According to HSE, V_Si in zinc orthosilicate (Zn2SiO4) [I-42d, tetragonal] (remark: further charges may be stable) has a (2-/4-) defect level above the top of the valence band of 4.04 eV and a (2-/4-) defect level below the bottom of the conduction band of 0.69 eV.